Computed values

Pd9Al2Bi in P4/mmm by r2SCAN meta-GGA -> nearest neighbours (Pd–Al) 2.70 Å, nearest neighbours (Pd–Pd) 2.71 Å, nearest neighbours (Pd–Bi) 2.81 Å
Ba2AlOsO6 in Fm-3m by r2SCAN meta-GGA -> nearest neighbours (Al–O) 1.96 Å, nearest neighbours (Os–O) 1.99 Å, nearest neighbours (Ba–O) 2.80 Å
TaNbGaC in P-3m1 by r2SCAN meta-GGA -> nearest neighbours (Nb–C) 2.18 Å, nearest neighbours (Ta–C) 2.18 Å, nearest neighbours (Ta–Ga) 2.82 Å
Fe3PdSb8 in P2/m by r2SCAN meta-GGA -> nearest neighbours (Fe–Sb) 2.53 Å, nearest neighbours (Pd–Sb) 2.69 Å
Pt3Ga5Si in C2/c by r2SCAN meta-GGA -> nearest neighbours (Pt–Si) 2.46 Å, nearest neighbours (Pt–Ga) 2.54 Å
Cd(OH)F in P212121 by r2SCAN meta-GGA -> nearest neighbours (O–H) 0.98 Å, nearest neighbours (H–F) 1.74 Å, nearest neighbours (Cd–O) 2.24 Å
Rb2NiTiS4 in P-1 by r2SCAN+rVV10 -> nearest neighbours (Ni–S) 2.24 Å, nearest neighbours (Ti–S) 2.25 Å, nearest neighbours (Rb–S) 3.43 Å
NaPdTeO6 in P-31c by r2SCAN meta-GGA -> nearest neighbours (Te–O) 1.94 Å, nearest neighbours (Pd–O) 1.98 Å, nearest neighbours (Na–O) 2.39 Å
Te in P63mc by r2SCAN+rVV10 -> nearest neighbours (Te–Te) 3.04 Å
K2CaPaS4 in P2/m by r2SCAN+rVV10 -> nearest neighbours (Pa–S) 2.71 Å, nearest neighbours (Ca–S) 2.85 Å, nearest neighbours (K–S) 3.13 Å
Zr6CoPd in I4/mmm by r2SCAN meta-GGA -> nearest neighbours (Zr–Co) 2.85 Å, nearest neighbours (Zr–Pd) 2.85 Å, nearest neighbours (Zr–Zr) 3.14 Å
CsSn2VBr8 in P-1 by r2SCAN+U+rVV10 -> nearest neighbours (V–Br) 2.52 Å, nearest neighbours (Sn–Br) 2.75 Å, nearest neighbours (Cs–Br) 3.54 Å
Rb3Sn2Br4Cl3 in Imm2 by r2SCAN+rVV10 -> nearest neighbours (Sn–Br) 2.74 Å, nearest neighbours (Sn–Cl) 2.78 Å, nearest neighbours (Rb–Br) 3.34 Å, nearest neighbours (Rb–Cl) 3.42 Å
YNiGe3 in I4mm by r2SCAN meta-GGA -> nearest neighbours (Ni–Ge) 2.28 Å, nearest neighbours (Y–Ge) 3.13 Å
Rh2PtZn in Cm by r2SCAN meta-GGA -> nearest neighbours (Rh–Rh) 2.65 Å, nearest neighbours (Pt–Zn) 2.67 Å
BaMgSn in P4/nmm by r2SCAN meta-GGA -> nearest neighbours (Mg–Sn) 3.01 Å, nearest neighbours (Ba–Sn) 3.63 Å
LiBa5GaN3F5 in Pnma by r2SCAN meta-GGA -> nearest neighbours (Ga–N) 1.89 Å, nearest neighbours (Li–F) 1.95 Å, nearest neighbours (Ba–N) 2.68 Å
double perovskite Bi2NiMnO6 in P21/c by r2SCAN+U -> nearest neighbours (Mn–O) 1.92 Å, nearest neighbours (Ni–O) 2.05 Å, nearest neighbours (Bi–O) 2.31 Å
Sr3In5 in Cmcm by r2SCAN meta-GGA -> nearest neighbours (In–In) 2.96 Å, nearest neighbours (Sr–In) 3.47 Å
Sr6Bi3P in P21/c by r2SCAN+rVV10 -> nearest neighbours (Sr–P) 2.98 Å, nearest neighbours (Sr–Bi) 3.24 Å
NiAl2Si in P-3m1 by r2SCAN meta-GGA -> nearest neighbours (Ni–Si) 2.26 Å, nearest neighbours (Ni–Al) 2.44 Å
Sc4Sn3 in I-43d by r2SCAN meta-GGA -> nearest neighbours (Sc–Sn) 2.94 Å
Ba2ScPd4Sb3 in P-4m2 by r2SCAN meta-GGA -> nearest neighbours (Pd–Sb) 2.71 Å, nearest neighbours (Sc–Pd) 2.74 Å, nearest neighbours (Ba–Pd) 3.52 Å
Ba2Cd2O2TeS in P3m1 by r2SCAN+rVV10 -> nearest neighbours (Cd–O) 2.12 Å, nearest neighbours (Ba–O) 2.58 Å, nearest neighbours (Cd–S) 2.62 Å, nearest neighbours (Cd–Te) 2.79 Å
LaHfCu10 in Pmmm by r2SCAN meta-GGA -> nearest neighbours (Cu–Cu) 2.40 Å, nearest neighbours (Hf–Cu) 2.73 Å, nearest neighbours (La–Cu) 2.94 Å
YSb3S6 in P21/m by r2SCAN+rVV10 -> nearest neighbours (Sb–S) 2.45 Å, nearest neighbours (Y–S) 2.79 Å
LaMnCuP2 in I-4m2 by r2SCAN meta-GGA -> nearest neighbours (Cu–P) 2.38 Å, nearest neighbours (Mn–P) 2.38 Å, nearest neighbours (La–P) 3.18 Å
Li3Cr2ZrS6 in C2/m by r2SCAN meta-GGA -> nearest neighbours (Cr–S) 2.44 Å, nearest neighbours (Zr–S) 2.54 Å, nearest neighbours (Li–S) 2.57 Å
Ti3VNi2 in Pmma by r2SCAN meta-GGA -> nearest neighbours (Ti–Ni) 2.50 Å, nearest neighbours (Ti–V) 2.63 Å
La2C2Cl in C2/c by r2SCAN meta-GGA -> nearest neighbours (C–C) 1.36 Å, nearest neighbours (La–C) 2.40 Å, nearest neighbours (La–Cl) 3.18 Å
La2AgAl3 in Cm by r2SCAN meta-GGA -> nearest neighbours (Al–Al) 2.67 Å, nearest neighbours (Ag–Al) 2.73 Å, nearest neighbours (La–Al) 3.20 Å, nearest neighbours (La–Ag) 3.21 Å
Sc5ZrCo6 in Cmmm by r2SCAN meta-GGA -> nearest neighbours (Sc–Co) 2.71 Å, nearest neighbours (Zr–Co) 2.71 Å